DFT results

hexagonal VSi2N4 in P63/mmc | DFT (r2SCAN) | density ρ 3.81 g/cm³ | energy above the lowest-energy combination of other phases 91 meV/atom | atomization energy per atom 5.89 eV/atom
triclinic CoGeNS2 in P1 | r²SCAN+rVV10 | density ρ 3.48 g/cm³ | energy above the lowest-energy combination of other phases 209 meV/atom | atomization energy per atom 4.20 eV/atom
monoclinic ZrScAg8 in C2/m | DFT (PBEsol) | density ρ 9.456 g/cm³ | mean distance to the closest neighbouring atom 2.871 Å | a-axis lattice constant 4.994 Å | b lattice parameter 14.57 Å | lattice parameter c 4.995 Å | ∠(a, c) of the conventional cell 105.1 °
trigonal ZrNb2Se4Te2 in P3m1 | r²SCAN+D3(BJ) | density ρ 6.378 g/cm³ | mean distance to the closest neighbouring atom 2.674 Å | a-axis lattice constant 3.633 Å | lattice parameter c 19.31 Å | mean bond length between the Nb site and its 6 nearest neighbours 2.667 Å
amorphous Te41Ge37Sb22 | r²SCAN+rVV10 (remark: a learned potential made the glass) | density ρ 5.681 g/cm³ | Young's modulus (Y) 30.367 GPa | CN_avg 3.060 | mean bond length ⟨d⟩ 2.722 Å | formation energy E_f 0.075 eV/atom
antiperovskite Rb3AuO | DFT (r2SCAN) | density ρ 4.66 g/cm³ | energy above the lowest-energy combination of other phases 20 meV/atom | atomization energy per atom 2.45 eV/atom
KNa2GdBr6 in R3 | r²SCAN+rVV10 | density ρ 3.70 g/cm³ | energy above the lowest-energy combination of other phases 33 meV/atom | atomization energy per atom 3.59 eV/atom
cubic Pt6CuSn in Fm-3m | DFT (r2SCAN) | density ρ 18.22 g/cm³ | energy above the lowest-energy combination of other phases 31 meV/atom | atomization energy per atom 5.37 eV/atom | D(E_F) 0.84 per eV per atom